Computed values

According to GAM, Ga₂Sc₄N₃P₃ (space group P3m1, #156) has a unit cell volume (Z = 1) of 222.0 Å³ and a volume per atom of 18.50 Å³.

At the GGA-PBEsol level, CdAlAsTe (space group R3m, #160) shows a unit-cell volume (hexagonal axes) of 334.7 Å³ and a number of formula units Z of 3.

At the r²SCAN level, zinc metasilicate ilmenite shows a cell volume V (hexagonal axes, Z = 6) of 268.8 Å³.

According to LDA, Cu₃Sn₂Pb (space group R32, #155) has a conventional cell volume (hexagonal axes) of 668.2 Å³ and a number of atoms in the cell of 36.

At the vdW-DF2 level, orthorhombic Cu2GeSe3 (space group Imm2) shows a unit cell volume of 298.3 Å³ and a number of formula units Z of 2.

According to r2SCANh, digallium triselenide (Ga₂Se₃) (space group C2/m, #12) has a unit cell volume of 455.6 Å³, a number of formula units Z of 4 and a volume per atom of 22.78 Å³.

According to r²SCAN, GeSi₂C₃ (space group P3m1, #156) has a volume of the unit cell of 130.2 Å³, a number of formula units Z of 2 and a volume per atom of 10.85 Å³.

At the r²SCAN level, CoNiSi₄ (space group P4/mmm, #123) shows a unit cell volume (Z = 1) of 75.84 Å³ and a volume per atom of 12.64 Å³.

According to vdW-DF3-opt2, neodymium orthophosphate (NdPO₄) (space group P2₁/c, #14) has a volume of the conventional unit cell of 293.5 Å³ and a number of atoms in the cell of 24.

According to HSE12s, Ta₃Nb₅AlGaGe₂ (space group P1, #1) has a volume of the unit cell of 201.9 Å³ and a number of formula units Z of 1.

At the r2SCAN+rVV10 level, cobalt monotelluride (CoTe) (space group P4/nmm, #129) shows a volume of the unit cell (4 atoms) of 87.92 Å³.

According to HSE06+D3, CCl4 (space group I-42m) has a unit-cell volume of 282.4 Å³ and a number of atoms in the cell of 10.

At the GGA-PBEsol level, In₅B₂Sb₇ (space group I-4m2, #119) shows a unit-cell volume (Z = 2) of 818.2 Å³.

According to SevenNet-0 (machine-learned potential), K7In5Sb4O16 (space group P2) has a unit cell volume of 585.3 Å³ and a number of atoms in the cell of 32.

At the LDA level, In₄Ga₂AsP₂Sb₃ (space group P1, #1) shows a unit-cell volume (Z = 1) of 329.6 Å³.

According to r2SCAN+rVV10, Sb₁₀Se₃ (space group R-3m, #166) has a volume of the conventional unit cell (hexagonal axes) of 1149 Å³, a number of formula units Z of 3 and a volume per atom of 29.45 Å³.

At the r²SCAN level, SrMo2Si2C (space group P4/mmm) shows a unit-cell volume (Z = 1) of 99.30 Å³.

According to PBE+D3(BJ), Al₂TeSe (space group R3m, #160) has a unit cell volume (hexagonal axes) of 329.3 Å³ and a number of atoms in the cell of 12.

At the r²SCAN level, La₂PtAu₃Ga₄ (space group P-4m2, #115) shows a volume of the unit cell (Z = 1) of 205.1 Å³.

According to r²SCAN, Ti2CN (space group R-3m) has a cell volume V (hexagonal axes, 12 atoms) of 117.5 Å³.

At the PET-MAD-S 1.6+D3(BJ) (machine-learned potential) level, gallium monosulfide (GaS) (space group C2/m, #12) shows a unit cell volume of 518.6 Å³, a number of atoms in the cell of 24 and a volume per atom of 21.61 Å³.

At the r2SCAN+rVV10 level, AlB₂N₃ (space group P6₃/m, #176) shows a unit-cell volume (Z = 2) of 123.8 Å³.

According to GGA-PBE, In₃Na₅O₄ (space group C2/m, #12) has a volume of the unit cell (Z = 2) of 449.1 Å³ and a volume per atom of 18.71 Å³.

At the GGA-PBEsol level, ferric selenide (Fe₂Se₃) (space group R-3c, #167) shows a volume of the conventional unit cell (hexagonal axes, Z = 6) of 469.4 Å³ and a volume per atom of 15.65 Å³.

According to r²SCAN, MgRhCuSn (space group F-43m) has a cell volume V of 250.9 Å³ and a number of formula units Z of 4.

At the SCAN+rVV10 level, Au₂In₂BiSb (space group P-4m2, #115) shows a volume of the unit cell of 148.6 Å³ and a number of formula units Z of 1.

According to MACE-MPA-0 (machine-learned potential), CeLaZn₄ (space group Imm2, #44) has a cell volume (12 atoms) of 263.4 Å³.

According to PBE+rVV10L, W₂TaSi₆ (space group Fmmm, #69) has a conventional cell volume (Z = 4) of 502.3 Å³.

At the PET-OMat-S (machine-learned potential) level, In₂AuBi (space group F-43m, #216) shows a unit cell volume (Z = 4) of 419.8 Å³.

At the rVV10 level, C₇H₆N₂O₈ (space group C2, #5) shows a volume of the conventional unit cell of 895.1 Å³ and a number of atoms in the cell of 92.

At the MACE-MPA-0 (machine-learned potential) level, InLiO₂ (space group P6₃/mmc, #194) shows a conventional cell volume of 112.0 Å³, a number of formula units Z of 2 and a volume per atom of 14.00 Å³.

At the r2SCAN-L level, rock-salt cadmium(II) oxide shows a cell volume of 106.5 Å³, a number of atoms in the cell of 8 and a volume per atom of 13.32 Å³.